Calculated properties

Compound & Symmetry & Method & Result \\
\hline
Lu$_{3}$Au$_{3}$Bi$_{4}$ & #220 & DFT-HSE06 & conventional cell volume 1005 Å³; number of atoms in the cell 40 \\
rutile IrO$_{2}$ & - & DFT-r2SCAN & conventional cell volume 63.66 Å³; number of formula units Z 2 \\
BaPtAl$_{3}$ & #107 & DFT (LDA) & conventional cell volume (10 atoms) 212.5 Å³ \\
Hf$_{4}$GaC$_{3}$ & #166 & DFT-r2SCAN & conventional cell volume (hexagonal axes) 343.9 Å³; number of atoms in the cell 24 \\
YScInN$_{3}$ & #44 & PET-OMAD-S (machine-learned potential) & conventional cell volume 152.3 Å³; number of formula units Z 2 \\
BaCd2F6 & Immm & DFT-PBEsol & conventional cell volume 269.1 Å³; number of atoms in the cell 18 \\
La$_{2}$BiTe & #166 & MACE-MPA-0 (machine-learned potential) & conventional cell volume (hexagonal axes) 427.5 Å³; number of atoms in the cell 12 \\
ScSb$_{3}$Se$_{3}$Te$_{3}$ & #8 & PBE+D3(BJ) & conventional cell volume 569.3 Å³; number of atoms in the cell 20; volume per atom 28.47 Å³ \\
WReSTe3 & P3m1 & rev-vdW-DF2 & conventional cell volume (Z = 1) 140.7 Å³ \\
BiCu$_{6}$O$_{8}$ & #225 & DFT-r2SCAN & conventional cell volume (60 atoms) 805.2 Å³ \\
ZrIrCoAl & #216 & DFT-PBEsol & conventional cell volume 235.8 Å³; number of atoms in the cell 16 \\
Zr2CO & Pmma & BEEF-vdW & conventional cell volume 101.8 Å³; number of atoms in the cell 8 \\
tetragonal perovskite SrHfO$_{3}$ & - & SevenNet-l3i5 (machine-learned potential) & conventional cell volume 278.4 Å³; number of atoms in the cell 20 \\
Ba$_{2}$BiInS$_{5}$ & #36 & DFT-r2SCAN & conventional cell volume 999.7 Å³; number of atoms in the cell 36 \\
CrCo$_{2}$PdN & #123 & DFT-r2SCAN & conventional cell volume 56.67 Å³; number of atoms in the cell 5; volume per atom 11.33 Å³ \\
alpha-Cs2CdI4 & P21/m & PET-MAD-S 1.6+D3(BJ) (machine-learned potential) & conventional cell volume 665.3 Å³; number of formula units Z 2 \\